Simulation summary

Q: What does HSE06+BSE give for monoclinic SrGa<sub>4</sub>O<sub>7</sub> (strontium gallium oxide) in C2/c, no. 15?
A: The n at 589 nm including e–h interaction is 1.834.

Task: estimate the HSE06+BSE result for orthorhombic BaCa<sub>3</sub>S<sub>4</sub> (barium calcium sulfide) in Cmmm, no. 65 (+4.5% shear strain between [001] and [100]).
Answer: n at 589 nm including e–h interaction 2.422

Task: estimate the HSE06+BSE result for NaCaIrH6 in P4/nmm (+1.6% biaxial strain in the (001) plane, other dimensions held).
Answer: n at 589 nm including e–h interaction 2.115

Task: estimate the HSE06+BSE result for rhombohedral SrCdSn<sub>2</sub>O<sub>6</sub> (strontium cadmium tin oxide) in R3, no. 146.
Answer: n at 589 nm including e–h interaction 2.095